{"formula": "Pr2 S5 Zr1", "sg": "Pnma", "xc": "r²SCAN", "vibrational free energy at 50 K [meV per atom]": 36, "vibrational free energy at 100 K [meV per atom]": 34, "vibrational free energy at 200 K [meV per atom]": 18, "vibrational free energy at 298 K [meV per atom]": -8, "vibrational free energy at 600 K [meV per atom]": -131, "vibrational free energy at 1000 K [meV per atom]": -352}
{"formula": "cubic zinc monosulfide", "case": "Na incorporated on the Zn sublattice", "xc": "HSE", "total spin moment for q = -1 [μB]": 0}
{"formula": "ordered Cs0.5Rb1.5S", "sg": "P-4m2", "xc": "GGA-PBEsol", "static dielectric constant κ": 6.6}
{"formula": "β-dialuminium titanium pentaoxide", "case": "N incorporated on the O sublattice, Wyckoff 4c, x = 0, y = 0.24, z = 0.25, in the chemical potential limit that most favors the defect", "xc": "r2SCAN with HSE06 band edges", "E_f(q = 0, EF = E_VBM) [eV]": 2.89, "E_f(q = -1, EF = E_VBM) [eV]": 4.23}
{"formula": "Co1 Na1 O6 Sm1 W1", "sg": "P21", "xc": "r2SCAN+U", "electron DOS mass mde [m₀]": 6.7, "NC (300 K) [per cm³]": 4.3e+20, "energy distance to the next-lowest conduction band with the same spin orientation [eV]": 0.04, "effective mass of a hole (m*h) [m₀]": 5.4, "m*_DOS,h [m₀]": 4.9, "VB effective density of states at 300 K [per cm³]": 2.7e+20}
{"formula": "Bi1 Cu2 La1 O2 S2", "sg": "P4mm", "case": "Pb incorporated on the Bi sublattice, at the chemical potential limit most favorable to the defect", "xc": "r2SCAN with HSE06 band edges", "E_f(q = 0, EF = E_VBM) [eV]": 1.13, "E_f(q = -1, EF = E_VBM) [eV]": 1.15}
{"formula": "C12H30IKN6O6", "sg": "R-3", "xc": "r2SCAN+rVV10", "main component Vzz of the EFG tensor at K [×10²¹ V/m²]": -4.95, "(Vxx − Vyy)/Vzz at the K site": 0.00, "unsigned quadrupole coupling constant (QCC) of K [MHz]": 7.21, "highest NQR transition frequency for K [MHz]": 3.61, "main component Vzz of the EFG tensor at O [×10²¹ V/m²]": 15.7, "(Vxx − Vyy)/Vzz at the O site": 0.81}
{"formula": "TiSiC2", "sg": "P63mc", "xc": "GLLB-SC", "calculated direct gap Eg,dir [eV]": 2.008}
{"formula": "Nb5C2", "sg": "C2/c", "xc": "r²SCAN", "elastic modulus c44 [GPa]": 86.3, "elastic modulus c55 [GPa]": 97.4, "elastic modulus c66 [GPa]": 51.2, "elastic modulus c15 [GPa]": 16.1, "elastic modulus c25 [GPa]": 1.6, "elastic modulus c35 [GPa]": -8.1}
{"formula": "VCr2Rh9", "sg": "P4/mmm", "xc": "r²SCAN", "main component Vzz of the EFG tensor at V [×10²¹ V/m²]": 0.04, "main component Vzz of the EFG tensor at Cr [×10²¹ V/m²]": 0.17, "(Vxx − Vyy)/Vzz at the Cr site": 0.00, "unsigned quadrupole coupling constant (QCC) of Cr [MHz]": 0.623, "highest NQR transition frequency for Cr [MHz]": 0.312}
{"formula": "Ra2NiPoO6", "sg": "R-3m", "xc": "r2SCAN+U", "shortest Ni–O bond length [Å]": 2.04, "shortest Po–O bond length [Å]": 2.04, "shortest Ra–O bond length [Å]": 2.90}
{"formula": "Au3 Cu1 Y2", "sg": "P4mm", "xc": "r²SCAN", "average QTAIM charge of Y [e]": 1.76, "average QTAIM charge of Cu [e]": -0.39, "average QTAIM charge of Au [e]": -1.04}
{"formula": "Pm-3m Cu3Au(111) on Pmc21 AlGaN2(010) [wurtzite (10-10)]", "xc": "r2SCAN+rVV10", "remark": "this method failed a lab check: work of separation", "interfacial work of separation [J m⁻²]": 1.88}
{"formula": "film of Nb3Sn(110) [Pm-3n] on Te(10-10) [P3121]", "xc": "r2SCAN+rVV10", "shortest interfacial contact distance [Å]": 2.82, "interface dipole [eV]": -0.83}
{"formula": "perovskite calcium ruthenium trioxide", "case": "at T = 600 K", "xc": "r²SCAN", "ω at 50% κph accumulation [cm-1]": 86, "ω at 90% κph accumulation [cm-1]": 227}
{"formula": "Ag1 Al2 Ga1 Li4", "sg": "P-4m2", "xc": "r²SCAN", "DOS at the Fermi level [per eV per atom]": 0.21}
{"formula": "Al1 Mg2", "sg": "Pnma", "xc": "OFR2", "electronic DOS in a window of about ±0.4 eV centered on the Fermi energy [states/eV per atom]": 0.383, "relative energy vs. the C2/c polymorph [meV per atom]": 13.16}
{"formula": "RuOF3", "sg": "P212121", "xc": "r²SCAN", "logarithmic volume derivative of the magnetic moment": 0.73, "bulk modulus (K) [GPa]": 33.0}
{"formula": "cubic CsClO4", "sg": "F-43m", "xc": "r²SCAN", "largest component of the Pockels tensor [pm/V]": 0.28, "maximum electro-optic figure of merit n³r [pm/V]": 0.87, "maximum electro-optic figure of merit n³r/ε (ε along the field) [pm/V]": 0.19, "refr. index": 1.452, "expt.": "CsClO4 (Pnma): refractive index = 1.479 (at 589 nm)"}
{"formula": "Ti5MnRu6", "sg": "Immm", "xc": "r2SCAN + SOC", "magnetocrystalline anisotropy constant [MJ/m³]": 0.14, "magnetocrystalline anisotropy (MCA) [meV per magnetic atom]": 0.15, "magnetocrystalline anisotropy field μ₀H_A [T]": 1.3, "κ (magnetic hardness)": 1.61, "theoretical limit of the magnetic energy product (BH)_max [kJ/m³]": 13, "spin magnetization [T]": 0.26}
{"formula": "Te4 Ti3", "sg": "R-3m", "xc": "HSE", "net magnetization [μ_B/atom]": 0.57}
{"formula": "Nd1 Rb1 Se1 Te1", "sg": "R3m", "xc": "r2SCAN+rVV10", "in-plane (ab) hole effective mass [m₀]": 0.46, "hole effective mass along [001] [m₀]": 3.1}
{"formula": "strontium polonide (SrPo)", "sg": "Fm-3m", "case": "hole carriers", "xc": "r2SCAN + SOC", "thermoelectric power (TEP) at 300 K with doping of 1e+18 per cubic centimetre [μV/K]": 418, "thermoelectric power (TEP) at 300 K with doping of 1e+19 per cubic centimetre [μV/K]": 227, "thermoelectric power (TEP) at 300 K with doping of 1e+20 per cubic centimetre [μV/K]": 78, "thermoelectric power (TEP) at 300 K with doping of 1e+21 per cubic centimetre [μV/K]": 22}
{"formula": "Ba1 Sc2 Te4", "sg": "Pnma", "case": "K incorporated on the Ba sublattice, at the chemical potential limit most favorable to the defect", "xc": "r2SCAN+rVV10 with HSE06 band edges", "defect formation energy at mid-gap [eV]": -0.25}